Simulation summary

crystal	symmetry	system	method	mean IS (vs. CaSnO3 or SnO2) [mm/s]
Bi2 K1 Rb1 Sn2	P3m1, #156	119Sn Mössbauer resonance	r2SCAN+rVV10	2.46
Ca2Pd9Sn3	Cmcm	119Sn Mössbauer spectrum	r²SCAN	1.56
Ni1 Pd2 Sn6	P21/c, #14	119Sn Mössbauer resonance	r²SCAN	2.31